DFT results

tetragonal Ta2PdSb3 [P-4m2] by LDA -> unit cell volume 117.6 Å³, number of formula units Z 1